Simulation summary

* BaCaCrF₇ (barium calcium chromium fluoride) (P2/c, monoclinic): r²SCAN+U frequency of the highest phonon mode 622 cm⁻¹, phonon band centre 268 cm⁻¹, first-moment Debye temperature 514 K, maximum phonon gap 36 cm⁻¹, E_ZPE 49.8 meV atom⁻¹, specific heat capacity at constant volume c_V (T = 298 K) 0.585 J/(g K)
* BiAlS₃ (bismuth aluminum sulfide) (P2₁/c, monoclinic): r²SCAN+rVV10 frequency of the highest phonon mode 460 cm⁻¹, frequency of the highest longitudinal optical (LO) mode at the Γ point 460 cm⁻¹, phonon band centre 219 cm⁻¹, first-moment Debye temperature 421 K, maximum phonon gap 0 cm⁻¹, E_ZPE 40.8 meV atom⁻¹
* Ag₂NiCr₃Se₈ (silver nickel chromium selenide) (R3̄m, rhombohedral): DFT (r2SCAN) frequency of the highest phonon mode 283 cm⁻¹, phonon band centre 160 cm⁻¹, first-moment Debye temperature 308 K, maximum phonon gap 0 cm⁻¹, E_ZPE 29.8 meV atom⁻¹, specific heat capacity at constant volume c_V (T = 298 K) 0.310 J/(g K)
* CuNbO₃ (copper niobium oxide) (P2₁/c, monoclinic): DFT (r2SCAN) frequency of the highest phonon mode 806 cm⁻¹, phonon band centre 317 cm⁻¹, first-moment Debye temperature 608 K, maximum phonon gap 0 cm⁻¹, E_ZPE 58.9 meV atom⁻¹, specific heat capacity at constant volume c_V (T = 298 K) 0.488 J/(g K)
* Ag2 Cu1 P1 S4 (I4̄, tetragonal): DFT (r2SCAN) frequency of the highest phonon mode 510 cm⁻¹, frequency of the highest longitudinal optical (LO) mode at the Γ point 507 cm⁻¹, phonon band centre 207 cm⁻¹, first-moment Debye temperature 397 K, maximum phonon gap 87 cm⁻¹, E_ZPE 38.4 meV atom⁻¹
* Mo2C (Pbcn): DFT (r2SCAN) frequency of the highest phonon mode 696 cm⁻¹, phonon band centre 332 cm⁻¹, first-moment Debye temperature 636 K, maximum phonon gap 268 cm⁻¹, E_ZPE 61.7 meV atom⁻¹, specific heat capacity at constant volume c_V (T = 298 K) 0.288 J/(g K) [measured: Debye temperature 473 K (α-Mo2C, orthorhombic, calorimetric, carbon ordered, low-temperature heat capacity)]
* SrLaS2F (P4/nmm): DFT (r2SCAN) frequency of the highest phonon mode 375 cm⁻¹, phonon band centre 175 cm⁻¹, first-moment Debye temperature 335 K, maximum phonon gap 0 cm⁻¹, E_ZPE 32.5 meV atom⁻¹, specific heat capacity at constant volume c_V (T = 298 K) 0.375 J/(g K)
* FeRuTe₄ (iron ruthenium telluride) (P2/m, monoclinic): DFT (r2SCAN) frequency of the highest phonon mode 293 cm⁻¹, frequency of the highest longitudinal optical (LO) mode at the Γ point 293 cm⁻¹, phonon band centre 169 cm⁻¹, first-moment Debye temperature 325 K, maximum phonon gap 0 cm⁻¹, E_ZPE 31.5 meV atom⁻¹
* RbCeS₂ (rubidium cerium sulfide) (R3̄m, rhombohedral): r²SCAN+rVV10 frequency of the highest phonon mode 282 cm⁻¹, frequency of the highest longitudinal optical (LO) mode at the Γ point 282 cm⁻¹, phonon band centre 148 cm⁻¹, first-moment Debye temperature 284 K, maximum phonon gap 28 cm⁻¹, E_ZPE 27.6 meV atom⁻¹
* F6 O4 Pb1 Zr3 (Fm3̄m, cubic): DFT (r2SCAN) frequency of the highest phonon mode 675 cm⁻¹, phonon band centre 316 cm⁻¹, first-moment Debye temperature 606 K, maximum phonon gap 33 cm⁻¹, E_ZPE 58.8 meV atom⁻¹, specific heat capacity at constant volume c_V (T = 298 K) 0.428 J/(g K)
* defect chalcopyrite CdAl₂Te₄: r²SCAN+rVV10 frequency of the highest phonon mode 344 cm⁻¹, frequency of the highest longitudinal optical (LO) mode at the Γ point 338 cm⁻¹, phonon band centre 153 cm⁻¹, first-moment Debye temperature 293 K, maximum phonon gap 103 cm⁻¹, E_ZPE 28.4 meV atom⁻¹
* perovskite RbVF₃: r²SCAN+U frequency of the highest phonon mode 520 cm⁻¹, frequency of the highest longitudinal optical (LO) mode at the Γ point 520 cm⁻¹, phonon band centre 227 cm⁻¹, first-moment Debye temperature 436 K, maximum phonon gap 58 cm⁻¹, E_ZPE 42.3 meV atom⁻¹